First-principles data

monoclinic CsAgCaCl4 [P21/m]
functional: r2SCAN+rVV10
E_form: -2.04 eV/atom